Calculations on As2BaMo2 (No. 139) with r²SCAN yield a density ρ of 7.15 g/cc, a cohesion energy of 4.43 eV/atom and a density of states at the Fermi level of 0.57 per eV per atom.
Calculations on MoFeCo4Ga2 (P4/mmm) with r²SCAN yield a density ρ of 9.09 g/cc, an energy above the convex hull of competing phases of 21 meV/atom, a cohesion energy of 4.53 eV/atom and a density of states at the Fermi level of 0.31 per eV per atom.
Calculations on ordered BiBr0.5Cl0.5 (No. 12) with optB86b-vdW yield a density ρ of 6.85 g/cc and an energy above the convex hull of competing phases of 24 meV/atom.
With r²SCAN, we obtain for LiMn2P2 (No. 139) a density ρ of 3.82 g/cc, an energy above the convex hull of competing phases of 89 meV/atom, a cohesion energy of 3.55 eV/atom and a density of states at the Fermi level of 0.14 per eV per atom.
With r²SCAN, we obtain for MgZrNi2Bi2 (P-4m2) a density ρ of 8.97 g/cc, a cohesion energy of 3.95 eV/atom and a density of states at the Fermi level of 0.017 per eV per atom.
With GGA-PBEsol, we obtain for ε-FeSi (P213) a density ρ of 6.517 g/cc, an average nearest-neighbor distance ⟨d_NN⟩ of 2.260 Å, a unit-cell edge length a of 4.406 Å and a mean bond length between the Fe site and its 13 nearest neighbours of 2.520 Å. Measurements on FeSi (P213) find a density of 5.95 g/cm³ (fersilicite) and a = 4.49 Å (B20, powder, mechanically alloyed, formed alongside B2 Fe(Al,Si)).
Calculations on Pb2Se3Tl2 (No. 166) with r2SCAN+rVV10 yield a density ρ of 8.26 g/cc, an energy above the convex hull of competing phases of 7 meV/atom and a cohesion energy of 3.27 eV/atom.
With r²SCAN, we obtain for PtRhSiY (No. 63) a density ρ of 9.59 g/cc, an energy above the convex hull of competing phases of -82 meV/atom, a cohesion energy of 6.28 eV/atom and a density of states at the Fermi level of 0.30 per eV per atom.
Calculations on MoTe2 (P31m) with r2SCAN+D4 yield a density ρ of 7.36 g/cc and an energy above the convex hull of competing phases of 88 meV/atom. When MoTe2 (hexagonal, P63/mmc) is measured, the density is 7.7 g/cm³ (298 K).
With GGA-PBE, we obtain for AuO4V (No. 84) a density ρ of 4.58 g/cc, an energy above the convex hull of competing phases of 11 meV/atom and a cohesion energy of 4.86 eV/atom.
Calculations on Ag2F8Na5 (No. 65) with r²SCAN yield a density ρ of 3.96 g/cc, a cohesion energy of 3.59 eV/atom and a density of states at the Fermi level of 0.055 per eV per atom.
Calculations on Cl2MoNbZr2 (No. 99) with vdW-DF3-opt2 yield a density ρ of 6.26 g/cc and a density of states at the Fermi level of 0.903 per eV per atom.
With r2SCAN+rVV10, we obtain for CuTiBr6 (P-421m) a density ρ of 4.01 g/cc, an energy above the convex hull of competing phases of 49 meV/atom, a cohesion energy of 3.19 eV/atom and a density of states at the Fermi level of 0.36 per eV per atom.
With r²SCAN, we obtain for AcPt2 (No. 227) a density ρ of 16.19 g/cc, an energy above the convex hull of competing phases of 45 meV/atom, a cohesion energy of 6.04 eV/atom and a density of states at the Fermi level of 0.24 per eV per atom.
With r²SCAN, we obtain for As8O11 (No. 1) a density ρ of 4.05 g/cc, an energy above the convex hull of competing phases of 55 meV/atom and a cohesion energy of 4.02 eV/atom.
With optB86b-vdW, we obtain for YThSe4 (P4mm) a density ρ of 7.34 g/cc and a density of states at the Fermi level of 0.348 per eV per atom.
With r2SCAN+U, we obtain for AlCr3O6 (No. 146) a density ρ of 4.92 g/cc and an energy above the convex hull of competing phases of 10 meV/atom.
With r²SCAN, we obtain for CuKNiO3 (No. 15) a density ρ of 4.23 g/cc and a cohesion energy of 4.11 eV/atom.
With r²SCAN, we obtain for CaO2Zn (No. 141) a density ρ of 4.795 g/cc, an average nearest-neighbor distance ⟨d_NN⟩ of 2.080 Å, a unit-cell edge length a of 4.690 Å, a lattice constant c of 8.657 Å and a mean bond length between the Ca site and its 6 nearest neighbours of 2.345 Å.
Calculations on N2SiSr (No. 14) with r²SCAN yield a density ρ of 4.33 g/cc, an energy above the convex hull of competing phases of -90 meV/atom and a cohesion energy of 5.40 eV/atom.
Calculations on Ga3Ge2Lu3Ni (No. 189) with r²SCAN yield a density ρ of 9.58 g/cc, an energy above the convex hull of competing phases of -9 meV/atom, a cohesion energy of 4.49 eV/atom and a density of states at the Fermi level of 0.41 per eV per atom.
With r²SCAN, we obtain for AuBiLi2 (No. 216) a density ρ of 9.10 g/cc, a cohesion energy of 2.68 eV/atom and a density of states at the Fermi level of 0.10 per eV per atom.
Calculations on C2N4PdRa (No. 83) with r²SCAN yield a density ρ of 5.23 g/cc, an energy above the convex hull of competing phases of 171 meV/atom and a cohesion energy of 5.26 eV/atom.
Calculations on Mo3RbS3 (No. 176) with r2SCAN+rVV10 yield a density ρ of 5.10 g/cc and a cohesion energy of 4.96 eV/atom.